According to SevenNet-l3i5 (machine-learned potential), PdFe5 [P-6m2] has a unit cell volume (6 atoms) of 70.98 Å³.